Calculations on the Pd-Rh compound PdRh3 in Pm-3m with PBEsol yield a volume of the unit cell (4 atoms) of 55.02 Å³.

Calculations on CoF3 (cobalt fluoride) in Imma with r²SCAN+U yield a cell volume V (Z = 4) of 200.5 Å³.

Calculations on CoRhAs2 in P21/m with r²SCAN yield a volume of the conventional unit cell of 115.0 Å³ and a number of atoms in the cell of 8.

Calculations on RuS2 (ruthenium sulfide) in P4_2/mnm with PBEsol yield a conventional cell volume of 101.3 Å³ and a number of formula units Z of 2.

With r²SCAN, we obtain for PtInSn in F-43m a unit cell volume (12 atoms) of 266.6 Å³.

With r²SCAN, we obtain for RbOsV2O8 (rubidium osmium vanadium oxide) in C2/m a volume of the unit cell (24 atoms) of 401.8 Å³.

With r²SCAN+rVV10, we obtain for Cs3AgTe (cesium silver telluride) in Pnma a unit cell volume of 1015 Å³ and a number of atoms in the cell of 20.

Calculations on the Ta-Cr-Fe-Ru compound Ta2CrFeRu2 in C2/m with SevenNet-l3i5 (machine-learned potential) yield a volume of the conventional unit cell of 173.7 Å³ and a number of atoms in the cell of 12.

Calculations on Si2Ge3C3 in R3m with GFN1-xTB (tight binding) yield a cell volume V (hexagonal axes, 24 atoms) of 352.7 Å³.

With r²SCAN, we obtain for Ag3SbO4 in P-43n a conventional cell volume (Z = 2) of 246.5 Å³.

Calculations on AlGaNAs in P3m1 with PBE yield a unit-cell volume of 68.27 Å³ and a number of atoms in the cell of 4.

Calculations on MoReS2Se2 in R3m with r²SCAN+D3(BJ) yield a volume of the unit cell (hexagonal axes, Z = 3) of 342.4 Å³.

Calculations on TiSn(PO4)2 in P21/m with r²SCAN+rVV10 yield a unit cell volume (24 atoms) of 314.2 Å³ and a volume per atom of 13.09 Å³.

With PBEsol, we obtain for Tl2InBiF6 (thallium indium bismuth fluoride) in Fm-3m a volume of the conventional unit cell (40 atoms) of 828.0 Å³.

Calculations on the Hf-Ti-V-Pd compound HfTiV2Pd12 in I4/mmm with MACE-MPA-0 (machine-learned potential) yield a unit-cell volume of 490.5 Å³, a number of atoms in the cell of 32 and a volume per atom of 15.33 Å³.

With PBEsol, we obtain for Ba3As2Bi in P-62m a cell volume of 458.5 Å³ and a number of formula units Z of 2.